AgCuO<sub>2</sub> (#12), double counting: following, bands: pbesol, kelvin: 600; PBEsol+DMFT at 600 K, paramagnetic; band gap of the paramagnetic state from DMFT 0.0 eV; DMFT mass enhancement 1/Z 1.26; linear specific-heat coefficient γ (DMFT, per f.u.) 8.5 mJ/(mol K²); largest dynamically screened local magnetic moment along a single axis in the paramagnetic phase (DMFT) 0.17 μB; largest equal-time local moment ⟨m_z²⟩^(1/2) from dynamical mean-field theory (DMFT) 0.79 μB
KAgCu<sub>2</sub>Br<sub>4</sub> (#23); r²SCAN (remark: doubtful: two programs disagree under PBEsol); lattice parameter c 8.190 Å
Hf<sub>4</sub>Au<sub>4</sub>In<sub>3</sub>Ga (#215); LDA (remark: doubtful: it includes the strain energy of another functional's geometry); formation energy -0.5 eV/atom
amorphous B<sub>43</sub>C<sub>28</sub>N<sub>29</sub> (mass density 3.231 g cm⁻³); r2SCAN with HSE06's shift (remark: a learned potential made the glass; this method failed a lab check: refractive index); n at 633 nm 2.662
Sc3SnB (Pm-3m), neutral B vacancy, B-rich; r²SCAN; unrelaxed defect formation energy 1.48 eV; change in total magnetic moment 0.0 μB
Ta3W3Mo (R3m), neutral Ta vacancy (next to 2 Ta and 6 W), 28-atom cell; r²SCAN; mean radial displacement of the defect's first coordination shell (positive outward) -0.076 Å; maximum host-atom displacement 0.122 Å
HfAu<sub>5</sub> (#12); r²SCAN; real part ε<sub>1</sub> of the complex permittivity for 633 nm light 0.82; imaginary dielectric function ε<sub>2</sub>(633 nm) 15
K<sub>2</sub>AuBr<sub>2</sub>Cl<sub>2</sub> (#69); r2SCAN+rVV10; 3p orbital population per K atom (occupied states) 6.0; VBM-referenced center of mass of the occupied K 3p partial DOS -13.18 eV; 5d orbital population per Au atom (occupied states) 9.4; VBM-referenced center of mass of the occupied Au 5d partial DOS -3.87 eV; 4p orbital population per Br atom (occupied states) 5.5; VBM-referenced center of mass of the occupied Br 4p partial DOS -2.49 eV
CdZn<sub>3</sub>O<sub>4</sub> (#31), lithium on the zinc site, Wyckoff position 4b at (0.25, 0.34, 0.5), most favourable chemical potential limit for the defect; r2SCAN with HSE06 band edges; defect formation energy at the valence band maximum (q = +1) 2.08 eV; defect formation energy at the valence band maximum (q = 0) 1.90 eV; defect formation energy at the valence band maximum (q = -1) 2.04 eV
CsRbMgPb (#40); r²SCAN; m<sub>e</sub>* along a 0.12 m₀; electron mass parallel to the c-axis 0.14 m₀; electron effective mass along b 0.16 m₀
Nb<sub>2</sub>Co<sub>5</sub>Ir (#38); r²SCAN; compression modulus 206 GPa
ThB<sub>4</sub>O<sub>8</sub> (#15); r²SCAN; centre wavenumber of the strongest Raman band 82 cm^-1; percent of the area under the Raman spectrum due to the strongest band 21; Raman efficiency of the strongest peak 38 ×10⁻⁹ per cm per sr; differential Raman cross section per unit volume summed over all lines 180 ×10⁻⁹ per cm per sr; average high-frequency dielectric constant ε<sub>∞</sub> 3.58
CsCrGeTe<sub>3</sub> (#11); r2SCAN+rVV10; Cr quadrupolar coupling constant C<sub>Q</sub> (absolute value) 2.40 MHz; maximum chromium nuclear quadrupole resonance (NQR) frequency 1.30 MHz; principal component of the electric field gradient at the germanium site -6.59 ×10²¹ V/m²; electric field gradient asymmetry η at the germanium nucleus 0.17; Ge quadrupolar coupling constant C<sub>Q</sub> (absolute value) 31.2 MHz; maximum germanium nuclear quadrupole resonance (NQR) frequency 5.19 MHz
SrLa2InN (P4/mmm); r2SCAN+rVV10; D(E<sub>F</sub>) 0.47 per eV per atom
PtCu4Ga (P-3m1), (11-20) surface, 4.1 Å film; GGA-PBEsol; γ<sub>surf</sub> 1.4 J m-2
RbS<sub>2</sub> (#122); r2SCAN + spin-orbit coupling; bandgap (r2SCAN, SOC included) 2.21 eV